Calculated properties

rhombohedral Sn3TaS2 in R3m / optB86b-vdW / net magnetic moment: 0.00 μB per formula unit
orthorhombic tin selenide in Cmcm / HSE06+D3 / net magnetic moment: 0.00 μB per formula unit
tetragonal Ca2HfRh4Al in I4/mmm / DFT (r2SCAN) / net magnetic moment: 0.00 μB per formula unit
tetragonal K5CoO2Te in P4/mmm / r2SCAN+rVV10 / net magnetic moment: 0.00 μB per formula unit